r²SCAN predicts that NiRuCu3 (space group Imm2, No. 44) has a cell volume V (10 atoms) of 117.4 Å³ and a volume per atom of 11.74 Å³. PBEsol gives Cs2MgZnTl2F8 (space group Amm2, No. 38) a volume of the conventional unit cell of 496.7 Å³ and a number of formula units Z of 2. r²SCAN+D3(BJ) predicts that Zn6Te5S (space group Cm) has a cell volume V of 642.8 Å³, a number of formula units Z of 2 and a volume per atom of 26.79 Å³. optB88-vdW gives Sn3S2Te (space group P-3m1, No. 164) a conventional cell volume of 338.8 Å³ and a number of formula units Z of 2. r²SCAN gives MgZnNI (space group Pnma, No. 62) a unit cell volume (16 atoms) of 332.6 Å³ and a volume per atom of 20.79 Å³. r²SCAN predicts that ordered Al0.5In0.5B2NSb2 (space group Cm, No. 8) has a unit-cell volume of 401.2 Å³ and a number of atoms in the cell of 24. PET-OMAD-S+D3(BJ) (machine-learned potential) gives TeBr3 (space group Cm, No. 8) a cell volume V (Z = 4) of 484.0 Å³. PET-OMat-S (machine-learned potential) gives NaSbTe2 (space group P4/mmm, No. 123) a unit cell volume (Z = 1) of 122.8 Å³. PBEsol gives FeIr4Zn2Sn (space group P4/mmm) a unit-cell volume of 113.5 Å³ and a number of formula units Z of 1. r²SCAN+rVV10 predicts that CsSc2Br6 (space group C2/m, No. 12) has a cell volume V of 661.7 Å³, a number of atoms in the cell of 18 and a volume per atom of 36.76 Å³. r²SCAN+rVV10 predicts that Ir5Co3 (space group P4/mmm) has a volume of the unit cell (8 atoms) of 103.4 Å³. r²SCAN+rVV10 predicts that Pb4SnS5 (space group I4/m) has a unit cell volume (Z = 2) of 516.4 Å³. r²SCAN+rVV10 gives Li3Hf3Ta2Co5Ge5 (space group C2, No. 5) a unit cell volume of 496.8 Å³ and a number of formula units Z of 2. PET-OMAD-S (machine-learned potential) predicts that HgZn2Te3 (space group P3m1, No. 156) has a cell volume (6 atoms) of 180.8 Å³. SevenNet-0+D3(BJ) (machine-learned potential) predicts that GeSiO4 (space group P63mc, No. 186) has a unit cell volume of 228.1 Å³ and a number of formula units Z of 2. r²SCAN+U predicts that WSi2O6 (space group Pbcn) has a cell volume (36 atoms) of 430.2 Å³. SevenNet-0 (machine-learned potential) gives ordered Sn0.5Si0.5O2 (space group Cmmm, No. 65) a cell volume of 122.8 Å³ and a number of atoms in the cell of 12. TM gives TeS (space group P1, No. 1) a cell volume of 167.6 Å³, a number of atoms in the cell of 6 and a volume per atom of 27.93 Å³. r²SCAN predicts that Ba2Pt2Ga3Sn (space group P1, No. 1) has a cell volume V (8 atoms) of 197.7 Å³. PBE gives Si-I a conventional cell volume (8 atoms) of 163.6 Å³. PBEsol gives θ-Ni2Si (space group P63/mmc) a unit cell volume of 63.76 Å³, a number of atoms in the cell of 6 and a volume per atom of 10.63 Å³. PBEsol gives LiSrCuF6 (space group P312) a volume of the conventional unit cell (9 atoms) of 118.0 Å³. PBE gives Co3NiSi8 (space group C2/m) a unit-cell volume (24 atoms) of 308.7 Å³ and a volume per atom of 12.86 Å³. PET-OMat-S (machine-learned potential) predicts that GeSnO3 (space group Amm2) has a unit cell volume (Z = 2) of 139.2 Å³. HSE06 gives MgTiF6 (space group Fm-3m, No. 225) a volume of the unit cell (32 atoms) of 455.6 Å³ and a volume per atom of 14.24 Å³. r²SCAN gives Mg2Hg3STe4 (space group R3m) a cell volume V (hexagonal axes) of 985.5 Å³ and a number of atoms in the cell of 30. PET-MAD-S 1.6 (machine-learned potential) predicts that cubic La2O3 (space group Ia-3) has a volume of the unit cell (Z = 16) of 1456 Å³. PET-OMAD-S (machine-learned potential) gives Y2PtIn (space group P4/mmm, No. 123) a unit cell volume of 92.52 Å³ and a number of atoms in the cell of 4. r²SCAN predicts that Pd3Si4 (space group C2/m, No. 12) has a volume of the conventional unit cell (Z = 2) of 220.7 Å³ and a volume per atom of 15.76 Å³. r²SCAN gives Zr5Sn3N (space group P63/mcm, No. 193) a cell volume V (18 atoms) of 357.5 Å³. r²SCAN gives RuSi3 (space group P-1, No. 2) a unit-cell volume of 1027 Å³, a number of formula units Z of 16 and a volume per atom of 16.05 Å³. SevenNet-0 (machine-learned potential) gives Ir4SiGe (space group Pmn21) (remark: doubtful: it relaxed to a cell whose proportions differ from the given one's by over 8%) a volume of the conventional unit cell of 175.2 Å³ and a number of atoms in the cell of 12.